## Cl₆Rb₂Se (space group Fm3̄m)
r2SCAN+rVV10 results
VB1–VB2 splitting: 0.33 eV